Calculated properties

compound	symmetry	system	theory	result
orthorhombic Ca3GeS5	Cmc2_1	-	r2SCAN	magnetization M 0.00 μB per atom
monoclinic O5Ti2Tl2	C2/m	-	r2SCAN shifted to the HSE06 gap	b-axis refractive index at 589 nm 2.29; index of refraction at 589 nm along a principal axis tilted 41° from a 2.31; refractive index at 589 nm at 34° to the c axis 2.51
3R β-CuSCN	R3m	interstitial H, in the growth that favours it most	r2SCAN with HSE06 band edges	E_form (EF at midgap) 0.80 eV
triclinic As2O11Te3	P-1	-	r2SCAN and r2SCAN+rVV10	total (electronic + ionic) dielectric constant 16.6